First-principles data

With DFT-r2SCAN, we obtain for orthorhombic NS3Sc4 (space group Cmmm, #65) a L* value of 65, a colour parameter a* of 12, a b* (CIELAB color) of 28 and a chroma in the CIE L*a*b* colour space of 31. Calculations on orthorhombic Cl2HgNa2O (space group Cmcm, #63) with r²SCAN+rVV10 yield a first-neighbor distance r(Hg–O) of 2.01 Å, a first-neighbor distance r(Na–O) of 2.28 Å and a first-neighbor distance r(Na–Cl) of 2.66 Å.